First-principles data

Calculations on LaYRuCu in F-43m with DFT (r2SCAN) yield a unit-cell volume (Z = 4) of 345.3 Å³.

With PET-OMat-S (machine-learned potential), we obtain for GaAl2 in P-3m1 a conventional cell volume of 51.29 Å³ and a number of atoms in the cell of 3.

With optB88-vdW, we obtain for CrIrSe in Cmcm a volume of the conventional unit cell of 219.3 Å³ and a number of atoms in the cell of 12.

With DFT (r2SCAN), we obtain for V2Mn2Ga in Pm a cell volume of 135.9 Å³ and a number of formula units Z of 2.

With DFT (PBE), we obtain for zinc-blende GaAs in F-43m a unit cell volume of 189.6 Å³ and a number of atoms in the cell of 8.

Calculations on cubic Ba2BiTaO6 in Fm-3m with AM05 yield a conventional cell volume of 633.6 Å³, a number of atoms in the cell of 40 and a volume per atom of 15.84 Å³.

With DFT (r2SCAN), we obtain for Na3Fe2N4 in Pnma a unit cell volume of 474.8 Å³ and a number of formula units Z of 4.

Calculations on CuAlGeSe4 in I-4 with B3LYP yield a volume of the unit cell of 351.8 Å³, a number of atoms in the cell of 14 and a volume per atom of 25.13 Å³.

Calculations on Fr2CuTaS4 in C2 with r2SCAN+rVV10 yield a cell volume (16 atoms) of 498.7 Å³.

With r2SCAN+SOC, we obtain for In2GaNSb2 in P3m1 a volume of the conventional unit cell of 311.0 Å³, a number of atoms in the cell of 12 and a volume per atom of 25.92 Å³.

With HSEsol, we obtain for Au2SbSe in Cm a volume of the conventional unit cell (Z = 2) of 169.1 Å³.

Calculations on Zn7S3Te4 in Imm2 with DFT (PBEsol) yield a unit cell volume of 668.9 Å³ and a number of atoms in the cell of 28.

Calculations on LiHNb2O6 in R3 with DFT (PBEsol) yield a unit cell volume (hexagonal axes) of 288.2 Å³ and a number of atoms in the cell of 30.

Calculations on B20 nickel monosilicide in P213 with PET-OMat-S (machine-learned potential) yield a unit cell volume of 91.42 Å³ and a number of atoms in the cell of 8.

With HISS, we obtain for Au2AlGaO4 in R-3m a volume of the conventional unit cell (hexagonal axes) of 274.4 Å³ and a number of formula units Z of 3.

Calculations on Ca2AlNbO6 in R-3 with DFT (r2SCAN) yield a unit-cell volume (hexagonal axes, Z = 3) of 332.7 Å³.